First-principles data

CaScBO4 (space group P21/m, #11)
functional: r²SCAN
size of the Sc NMR quadrupolar coupling CQ: 21.6 MHz
highest ν_NQR(Sc): 4.27 MHz
Vzz at the B nucleus: 0.085 ×10²¹ V/m²
EFG asymmetry parameter η at the B site: 0.92
size of the B NMR quadrupolar coupling CQ: 0.083 MHz
highest ν_NQR(B): 0.047 MHz

CrFe2Zn (space group Cmm2, #35)
functional: r²SCAN
size of the Zn NMR quadrupolar coupling CQ: 10.4 MHz
highest ν_NQR(Zn): 3.03 MHz

Nb3Zn2N (space group P4132, #213)
functional: r²SCAN
size of the Zn NMR quadrupolar coupling CQ: 8.40 MHz
highest ν_NQR(Zn): 2.52 MHz
Vzz at the N nucleus: -0.47 ×10²¹ V/m²
EFG asymmetry parameter η at the N site: 0.00
size of the N NMR quadrupolar coupling CQ: 0.232 MHz
highest ν_NQR(N): 0.174 MHz

LaAgGa2Al4 (space group P4/mmm, #123)
functional: r²SCAN
size of the Al NMR quadrupolar coupling CQ: 5.38 MHz
highest ν_NQR(Al): 1.52 MHz

NiCu2Ga8 (space group C2/m)
functional: r²SCAN
size of the Cu NMR quadrupolar coupling CQ: 5.22 MHz
highest ν_NQR(Cu): 2.98 MHz

SrBi2F8 (space group C2/m, #12)
functional: r²SCAN
size of the Bi NMR quadrupolar coupling CQ: 97.0 MHz
highest ν_NQR(Bi): 15.8 MHz

NbPd4Au3 (space group I4/mmm, #139)
functional: r²SCAN
size of the Pd NMR quadrupolar coupling CQ: 99.3 MHz
highest ν_NQR(Pd): 28.9 MHz

MgCuAl (space group Fmmm, #69)
functional: r²SCAN
size of the Cu NMR quadrupolar coupling CQ: 18.8 MHz
highest ν_NQR(Cu): 9.90 MHz
Vzz at the Al nucleus: -2.06 ×10²¹ V/m²
EFG asymmetry parameter η at the Al site: 0.52
size of the Al NMR quadrupolar coupling CQ: 7.32 MHz
highest ν_NQR(Al): 2.09 MHz

Mn2Zn6Ga (space group Fmmm)
functional: r²SCAN
size of the Ga NMR quadrupolar coupling CQ: 22.9 MHz
highest ν_NQR(Ga): 11.9 MHz

BaNiUS3 (space group Cmcm, #63)
functional: r²SCAN
size of the Ni NMR quadrupolar coupling CQ: 4.10 MHz
highest ν_NQR(Ni): 2.20 MHz

HfTiW (space group Imma, #74)
functional: r²SCAN
size of the Ti NMR quadrupolar coupling CQ: 13.7 MHz
highest ν_NQR(Ti): 2.62 MHz
Vzz at the W nucleus: 22.7 ×10²¹ V/m²
EFG asymmetry parameter η at the W site: 0.58

CoPt2Zn (space group P4/mmm)
functional: r²SCAN
size of the Zn NMR quadrupolar coupling CQ: 6.44 MHz
highest ν_NQR(Zn): 1.93 MHz

SrZrTaIr2 (space group I-4m2)
functional: r²SCAN
size of the Zr NMR quadrupolar coupling CQ: 54.6 MHz
highest ν_NQR(Zr): 16.4 MHz
Vzz at the Ta nucleus: 22.4 ×10²¹ V/m²
EFG asymmetry parameter η at the Ta site: 0.00
size of the Ta NMR quadrupolar coupling CQ: 1720 MHz
highest ν_NQR(Ta): 369 MHz

Sr2Cu2ThSe5 (space group C2/m, #12)
functional: r²SCAN+rVV10
size of the Cu NMR quadrupolar coupling CQ: 5.81 MHz
highest ν_NQR(Cu): 2.90 MHz
Vzz at the Th nucleus: -13.8 ×10²¹ V/m²
EFG asymmetry parameter η at the Th site: 0.85
size of the Th NMR quadrupolar coupling CQ: 1036 MHz
highest ν_NQR(Th): 281 MHz

Rb2KAl3F12 (space group R-3m, #166)
functional: r²SCAN
size of the K NMR quadrupolar coupling CQ: 2.85 MHz
highest ν_NQR(K): 1.42 MHz
Vzz at the Al nucleus: -3.20 ×10²¹ V/m²
EFG asymmetry parameter η at the Al site: 0.04
size of the Al NMR quadrupolar coupling CQ: 11.3 MHz
highest ν_NQR(Al): 3.40 MHz

InCrO3 (space group Pnma)
functional: r²SCAN+U
size of the Cr NMR quadrupolar coupling CQ: 8.46 MHz
highest ν_NQR(Cr): 4.27 MHz

KZnCrCl6 (space group P-31c, #163)
functional: r²SCAN+U+rVV10
size of the Zn NMR quadrupolar coupling CQ: 1.24 MHz
highest ν_NQR(Zn): 0.373 MHz
Vzz at the Cr nucleus: 0.186 ×10²¹ V/m²
EFG asymmetry parameter η at the Cr site: 0.00
size of the Cr NMR quadrupolar coupling CQ: 0.676 MHz
highest ν_NQR(Cr): 0.338 MHz

ordered NaGa0.5Al0.5O2 (space group I-4, #82)
functional: r²SCAN
size of the Al NMR quadrupolar coupling CQ: 2.96 MHz
highest ν_NQR(Al): 0.889 MHz
Vzz at the O nucleus: 5.51 ×10²¹ V/m²
EFG asymmetry parameter η at the O site: 0.22
size of the O NMR quadrupolar coupling CQ: 3.41 MHz
highest ν_NQR(O): 1.01 MHz

TiPt2Zn2 (space group C2/m, #12)
functional: r²SCAN
size of the Zn NMR quadrupolar coupling CQ: 7.48 MHz
highest ν_NQR(Zn): 2.24 MHz

Rb2RuBr4F2 (space group C2/m, #12)
functional: r²SCAN+rVV10
size of the Ru NMR quadrupolar coupling CQ: 155 MHz
highest ν_NQR(Ru): 46.5 MHz
Vzz at the Br nucleus: 37.3 ×10²¹ V/m²
EFG asymmetry parameter η at the Br site: 0.24
size of the Br NMR quadrupolar coupling CQ: 278 MHz
highest ν_NQR(Br): 140 MHz

Hf2Rh3In2 (space group R-3m, #166)
functional: r²SCAN
size of the In NMR quadrupolar coupling CQ: 166 MHz
highest ν_NQR(In): 27.7 MHz

LaPtSb (space group P63/mmc, #194)
functional: r²SCAN+rVV10
size of the Sb NMR quadrupolar coupling CQ: 193 MHz
highest ν_NQR(Sb): 58.0 MHz

Mg4PdIn2 (space group Cmmm, #65)
functional: r²SCAN
size of the In NMR quadrupolar coupling CQ: 148 MHz
highest ν_NQR(In): 23.2 MHz

ScMn3B2 (space group P6/mmm, #191)
functional: r²SCAN
size of the Mn NMR quadrupolar coupling CQ: 55.3 MHz
highest ν_NQR(Mn): 16.6 MHz
Vzz at the B nucleus: -0.55 ×10²¹ V/m²
EFG asymmetry parameter η at the B site: 0.00
size of the B NMR quadrupolar coupling CQ: 0.538 MHz
highest ν_NQR(B): 0.269 MHz

CaRuIn4 (space group Pmma, #51)
functional: r²SCAN
size of the Ru NMR quadrupolar coupling CQ: 47.2 MHz
highest ν_NQR(Ru): 14.0 MHz

SrCa3Ni (space group Pmn21)
functional: r²SCAN+rVV10
size of the Ni NMR quadrupolar coupling CQ: 5.22 MHz
highest ν_NQR(Ni): 2.71 MHz

TlDyCdCl6 (space group P-31c, #163)
functional: r²SCAN+rVV10
size of the Cl NMR quadrupolar coupling CQ: 10.6 MHz
highest ν_NQR(Cl): 5.68 MHz

YAg2Zn2 (space group I4/mmm, #139)
functional: r²SCAN
size of the Zn NMR quadrupolar coupling CQ: 4.74 MHz
highest ν_NQR(Zn): 1.42 MHz

MgMn3Cl8 (space group R-3m, #166)
functional: r²SCAN+U+rVV10
size of the Mn NMR quadrupolar coupling CQ: 7.14 MHz
highest ν_NQR(Mn): 2.13 MHz

ordered RaSe0.5S0.5 (space group R-3m, #166)
functional: r²SCAN+rVV10
size of the S NMR quadrupolar coupling CQ: 0.465 MHz
highest ν_NQR(S): 0.233 MHz

Cs2ZrBr5Cl (space group I4mm)
functional: r²SCAN+rVV10
size of the Zr NMR quadrupolar coupling CQ: 8.39 MHz
highest ν_NQR(Zr): 2.52 MHz
Vzz at the Cl nucleus: 4.36 ×10²¹ V/m²
EFG asymmetry parameter η at the Cl site: 0.00
size of the Cl NMR quadrupolar coupling CQ: 8.62 MHz
highest ν_NQR(Cl): 4.31 MHz

Hf2VPd (space group P4/mmm, #123)
functional: r²SCAN
size of the V NMR quadrupolar coupling CQ: 4.86 MHz
highest ν_NQR(V): 1.04 MHz
Vzz at the Pd nucleus: -10.1 ×10²¹ V/m²
EFG asymmetry parameter η at the Pd site: 0.08
size of the Pd NMR quadrupolar coupling CQ: 162 MHz
highest ν_NQR(Pd): 48.5 MHz